First-principles data

Mn3In3TiSbO12 (P1) by r2SCAN+U → shear modulus 69 GPa, Young's modulus E 181 GPa
rhombohedral Mg7Hf(BO3)6 (R-3) by DFT-r2SCAN → shear modulus 48 GPa, Young's modulus E 128 GPa
rhombohedral Ba3Y4O9 (R32) by r2SCAN+rVV10 → shear modulus 51 GPa, Young's modulus E 133 GPa
KGaAl2SnP4 (R3m) by r2SCAN+rVV10 → shear modulus 38 GPa, Young's modulus E 94 GPa
monoclinic Cr2NiIr2 (C2/m) by DFT-r2SCAN → shear modulus 126 GPa, Young's modulus E 317 GPa, Poisson's ratio (μ) 0.26, mass density 14 g/cm3, K 218 GPa, universal anisotropy 0.53
tetragonal FeAsO4 (I4_1md) by r2SCAN+U → shear modulus 105 GPa, Young's modulus E 269 GPa
trigonal Ba3MgTaNbO9 (P3m1) by DFT-r2SCAN → shear modulus 88.6 GPa, Young's modulus E 221 GPa, Poisson's ratio (μ) 0.24, mass density 6.89 g/cm3, K 144 GPa, universal anisotropy 0.15
Ba2Zn4Ga3Al (P-4m2) by DFT-r2SCAN → shear modulus 35.5 GPa, Young's modulus E 86.9 GPa, Poisson's ratio (μ) 0.23, mass density 5.83 g/cm3, K 52.8 GPa, universal anisotropy 0.58
Bi2CuSnSe5 (Cmc21) by r2SCAN+rVV10 → shear modulus 18.3 GPa, Young's modulus E 47.1 GPa, Poisson's ratio (μ) 0.29, mass density 7.13 g/cm3, K 35.5 GPa, universal anisotropy 0.20
cubic Ni2GaO4 (Fd-3m) by DFT-r2SCAN → shear modulus 53 GPa, Young's modulus E 148 GPa
FeCrV2O8 (C2/m) by r2SCAN+U → shear modulus 58.6 GPa, Young's modulus E 156 GPa, Poisson's ratio (μ) 0.33, mass density 3.91 g/cm3, K 155 GPa, universal anisotropy 0.57
rhombohedral GeF3 (R-3) by DFT-r2SCAN → shear modulus 16.3 GPa, Young's modulus E 38.7 GPa, Poisson's ratio (μ) 0.19, mass density 3.96 g/cm3, K 18.2 GPa, universal anisotropy 6.9
MgPd5Bi (P4/mmm) by DFT-r2SCAN → shear modulus 43.8 GPa, Young's modulus E 118 GPa, Poisson's ratio (μ) 0.35, mass density 10.4 g/cm3, K 129 GPa, universal anisotropy 1.2
orthorhombic InS (Pnnm) by r2SCAN+rVV10 → shear modulus 22 GPa, Young's modulus E 54 GPa
monoclinic SrNb(PO4)2 (C2/m) by DFT-r2SCAN → shear modulus 39.5 GPa, Young's modulus E 99.6 GPa, Poisson's ratio (μ) 0.26, mass density 3.75 g/cm3, K 61.4 GPa, universal anisotropy 1.2
monoclinic Ca6S5 (C2/m) by r2SCAN+rVV10 → shear modulus 37.9 GPa, Young's modulus E 92.0 GPa, Poisson's ratio (μ) 0.21, mass density 2.45 g/cm3, K 53.6 GPa, universal anisotropy 0.16
monoclinic CaGa2O4 by DFT-r2SCAN → shear modulus 41 GPa, Young's modulus E 105 GPa
monoclinic Sr3Cr2HfO9 (C2) by r2SCAN+U → shear modulus 110 GPa, Young's modulus E 274 GPa, Poisson's ratio (μ) 0.24, mass density 6.35 g/cm3, K 178 GPa, universal anisotropy 0.01
orthorhombic MgHf2N3 (Pnma) by DFT-r2SCAN → shear modulus 183 GPa, Young's modulus E 439 GPa
Sc3SiB4 (P-6m2) by DFT-r2SCAN → shear modulus 135 GPa, Young's modulus E 313 GPa
monoclinic BOS (Pm) by r2SCAN+rVV10 → shear modulus 29.4 GPa, Young's modulus E 72.8 GPa, Poisson's ratio (μ) 0.24, mass density 2.34 g/cm3, K 20.9 GPa, universal anisotropy 16
monoclinic Ag2SiF6 (C2/m) by DFT-r2SCAN → shear modulus 6 GPa, Young's modulus E 16 GPa
tetragonal Zr3Pd4Bi2Sb2 (I-42m) by DFT-r2SCAN → shear modulus 42.0 GPa, Young's modulus E 111 GPa, Poisson's ratio (μ) 0.32, mass density 8.72 g/cm3, K 106 GPa, universal anisotropy 0.18
monoclinic C8H6Br2HgN4 (P2_1/c) by r2SCAN+rVV10 → shear modulus 5.7 GPa, Young's modulus E 15.2 GPa, Poisson's ratio (μ) 0.32, mass density 3.20 g/cm3, K 13.4 GPa, universal anisotropy 4.6